{"compound": "CuCNTe", "space_group": "P6₃mc", "method": "DFT-PBEsol", "volume of the conventional unit cell [Å³]": 183.6, "number of formula units Z": 2, "volume per atom [Å³]": 22.96}
{"compound": "Fr₂AsOF₅", "space_group": "I4mm", "method": "r2SCAN+D3(BJ)", "volume of the conventional unit cell [Å³]": 384.9, "number of formula units Z": 2, "volume per atom [Å³]": 21.38}
{"compound": "YNiHgGe₂", "space_group": "I4̄m2", "method": "r2SCAN+rVV10", "volume of the conventional unit cell (Z = 2) [Å³]": 183.5}
{"compound": "Ir4As4TeS3", "space_group": "R3", "method": "MS-B86bl", "volume of the conventional unit cell (hexagonal axes) [Å³]": 617.5, "number of atoms in the cell": 36}
{"compound": "Ca₂Rh₃Pt", "space_group": "R3̄m", "method": "r2SCAN-L", "volume of the conventional unit cell (hexagonal axes) [Å³]": 326.5, "number of formula units Z": 3}
{"compound": "Co4Al4SiGe3", "space_group": "I4mm", "method": "DFT-r2SCAN", "volume of the conventional unit cell [Å³]": 332.4, "number of formula units Z": 2}
{"compound": "ordered InP₀.₆As₀.₄", "space_group": "C2", "method": "DFT-PBEsol", "volume of the conventional unit cell [Å³]": 529.1, "number of atoms in the cell": 20, "volume per atom [Å³]": 26.46}
{"compound": "Al₂GeSb₂", "space_group": "P4/nmm", "method": "r2SCAN+rVV10", "volume of the conventional unit cell (Z = 2) [Å³]": 250.9, "volume per atom [Å³]": 25.09}
{"compound": "ScMoCr4", "space_group": "F-43m", "method": "DFT (LDA)", "volume of the conventional unit cell (Z = 4) [Å³]": 311.8}
{"compound": "BaZn₂GeSn", "space_group": "I4mm", "method": "DFT-HSE06", "volume of the conventional unit cell [Å³]": 240.5, "number of atoms in the cell": 10, "volume per atom [Å³]": 24.05}
{"compound": "Mg₃ZnSeS₂Te", "space_group": "C2", "method": "DFT-r2SCAN", "volume of the conventional unit cell [Å³]": 799.9, "number of atoms in the cell": 32}
{"compound": "ordered Sn₀.₂₅Si₀.₇₅", "space_group": "P4̄m2", "method": "DFT-r2SCAN", "volume of the conventional unit cell (4 atoms) [Å³]": 93.72}